Calculated properties

| Compound | Space group | Theory | Result |
|---|---|---|---|
| PrMg2Zn4 | P4/nmm | r2SCAN | theoretical density 5.58 g/cm3; density of states at the Fermi level 0.386 per eV per atom |
| CaHg2 | P6/mmm | r2SCAN | theoretical density 9.73 g/cm3; E_hull (compound itself excluded from the hull) -40 meV atom⁻¹; density of states at the Fermi level 0.41 per eV per atom |
| H6Si5O7 | C2 | PBE | theoretical density 1.16 g/cm3; E_hull (compound itself excluded from the hull) 26 meV atom⁻¹; cohesive energy (E_coh) 4.84 eV atom⁻¹ |
| TaVN2 | P-6 | PBEsol | theoretical density 10.48 g/cm3; density of states at the Fermi level 0.22 per eV per atom |
| Cu2TiF6 | P-31m | r²SCAN+rVV10 | theoretical density 4.61 g/cm3; E_hull (compound itself excluded from the hull) 110 meV atom⁻¹; cohesive energy (E_coh) 4.61 eV atom⁻¹ |
| URhAl | P-62m | r2SCAN | theoretical density 10.77 g/cm3; E_hull (compound itself excluded from the hull) 85 meV atom⁻¹; cohesive energy (E_coh) 5.53 eV atom⁻¹; density of states at the Fermi level 0.77 per eV per atom |
| Li2MnAs | F-43m | PBE | theoretical density 4.21 g/cm3; E_hull (compound itself excluded from the hull) 263 meV atom⁻¹; cohesive energy (E_coh) 2.79 eV atom⁻¹; density of states at the Fermi level 0.39 per eV per atom |
| double perovskite Sr2LuBiO6 | - | r2SCAN | theoretical density 7.50 g/cm3; E_hull (compound itself excluded from the hull) -55 meV atom⁻¹; cohesive energy (E_coh) 5.40 eV atom⁻¹ |